## MnAl2Ge (P6_3/mmc)
r2SCAN results
cell volume V: 114.6 Å³
number of atoms in the cell: 8

## Nb2W4Si5 (Ibam)
r2SCAN results
volume of the conventional unit cell: 643.7 Å³
number of atoms in the cell: 44

## LiLu2TaO6 (Pmn2_1)
r2SCAN results
cell volume (20 atoms): 255.4 Å³

## CdHgTe2 (P-4m2)
LDA results
volume of the unit cell: 133.6 Å³
number of formula units Z: 1

## BaMg2Sb2 (P-3m1)
PBEsol results
volume of the conventional unit cell: 158.2 Å³
number of formula units Z: 1
volume per atom: 31.65 Å³

## Ca6IrO (P-31m)
r2SCAN results
conventional cell volume (8 atoms): 255.8 Å³
volume per atom: 31.97 Å³

## CsBi2F7 (Cmmm)
HSE06 results
conventional cell volume (20 atoms): 398.2 Å³

## SnSeO5 (C2/c)
MACE-MPA-0 (machine-learned potential) results
unit-cell volume (Z = 4): 426.5 Å³